First-principles data

Crystal, Symmetry, Case, Functional, Result
Ti2Co3Ga, R-3m, using the Sc2Co3Ga cell parameters, DFT-PBEsol, electronic density of states near the Fermi level (within about 0.2 eV) 1.072 states/eV per atom
Pb(PF6)F, P-1, -, r²SCAN+rVV10 shifted to the HSE06 gap, long-wavelength refractive index 1.59; high-frequency dielectric constant ε∞ 2.54; refractive index at a wavelength of 589 nm 1.61; optical birefringence (λ → ∞) 0.035; birefringence at 589 nm 0.037; Abbe coefficient 62